Fe2PSe3 (No. 6); r²SCAN; mean Bader basin volume (Fe): 10.2 Å³; mean Bader basin volume (P): 17.0 Å³; mean Bader basin volume (Se): 19.1 Å³
Li3BP2O8 (P-1); r²SCAN; energy above hull: 12 meV/atom; cohesive energy: 5.42 eV/atom; density: 2.64 g/cm³; vs measured: density 2.637 g/cm³ (triclinic, X-ray density)
Sc3Ni4Ge4 (No. 71); r²SCAN; electrons per atom (filled shells, Sc 3d): 1.9; band centre from the Fermi level (filled shells, Sc 3d): -2.29 eV; electrons per atom (filled shells, Ni 3d): 8.9; band centre from the Fermi level (filled shells, Ni 3d): -2.15 eV; electrons per atom (filled shells, Ge 4s): 1.4; band centre from the Fermi level (filled shells, Ge 4s): -9.41 eV
Hg2GeSe4 (No. 82), hole carriers; r2SCAN + SOC (remark: The undoped crystal's own electrons and holes change the coefficient by 10 μV/K or more up to 10¹⁹ per cm³ at 900 K, and the second set's often at heavier doping and lower temperature too. Those values hang on the gap, and on giving electrons and holes the same relaxation time. r2SCAN usually makes a gap too narrow. HSE06 gives these bands a gap of 1.14 eV); Seebeck coefficient at 300 K (doping 1e+18 per cm³): 473 μV/K; Seebeck coefficient at 300 K (doping 1e+19 per cm³): 288 μV/K; Seebeck coefficient at 300 K (doping 1e+20 per cm³): 140 μV/K; Seebeck coefficient at 300 K (doping 1e+21 per cm³): 64 μV/K
Zr3ZnN (Cmcm); r²SCAN; resistivity at 300 K of a square wire 8 nm wide in r2SCAN, with any correction for spin-orbit coupling: 35.7 μΩ cm; Drude lifetime of the electrons at 300 K in r2SCAN, with any correction for spin-orbit coupling: 7.9 fs; phonon-limited resistivity at 77 K by Ziman's formula in r2SCAN, with any correction for spin-orbit coupling: 8.33 μΩ cm; plasma energy in r2SCAN, with any correction for spin-orbit coupling: 3.29 eV; rise of the phonon-limited resistivity with temperature at 300 K in r2SCAN, with any correction for spin-orbit coupling: 0.374 % per K; ratio of the highest to the lowest resistivity by direction: 5.74
B19′ ZrCu martensite, (0 1 0)-oriented surface, outermost layer ZrCu, subsurface ZrCu; r²SCAN; surface energy: 1.87 J/m²
HoBr2Cl (No. 12); r2SCAN+rVV10 shifted to the HSE06 gap (remark: 4f levels left out); onset of direct absorption at 1 per μm: 5.39 eV; theoretical onset above band gap: 0.31 eV; onset of direct absorption at 10 per μm: 5.63 eV; direct absorption at 589 nm: 0.00 per μm; efficiency of an ideal solar cell 0.5 μm thick by direct absorption: 0.0 %
ordered AgTe1.5S0.5 (No. 9); r2SCAN+rVV10; shear modulus: 14.7 GPa; Young's modulus: 36.1 GPa; Poisson ratio: 0.23; density: 6.69 g/cm³; hydrostatic bulk modulus: 17.4 GPa; universal anisotropy index: 2.4
Ti4CuZn3 (No. 123); r²SCAN; log moment slope with log volume: 0.84; hydrostatic bulk modulus: 120 GPa
Sc4Hf3O12 (P1); r²SCAN; electron density of states mass: 4.0 m_e; effective density of conduction states at 300 K: 2e+20 per cm³; distance to the next conduction band: 0.02 eV; hole mass: 7.4 m_e; hole density of states mass: 10 m_e; effective density of valence states at 300 K: 8.2e+20 per cm³
V4Pt (R-3m); r²SCAN; phonon-limited resistivity at 300 K: 29.1 μΩ cm
kesterite Cu2ZnGeTe4, Li on the Zn site, in the growth that favours it most; r2SCAN+rVV10 with HSE06 band edges; formation energy with Fermi level at valence band top (charge 0): 0.47 eV; formation energy with Fermi level at valence band top (charge -1): 0.49 eV
FeGeO (Amm2); r²SCAN (remark: metallic, and in good metals electrons carry most of the heat); bulk over shear modulus: 2.53; longitudinal sound speed: 4.83 km/s; transverse sound speed: 2.45 km/s; mean sound speed: 2.75 km/s; Debye temperature: 347 K; minimum lattice thermal conductivity: 0.97 W/(m K)
Si5C (No. 156); LDA (remark: without LO-TO splitting); highest zone-center phonon: 737 cm⁻¹
pentaniobium trisilicide (No. 69); rMS-RPBEl; density of states within about 0.4 eV of the Fermi level: 0.404 states/eV per atom
MgBe2P2 (No. 164); r²SCAN; mean phonon frequency (Mg): 208 cm-1; mean phonon frequency (Be): 437 cm-1; mean phonon frequency (P): 287 cm-1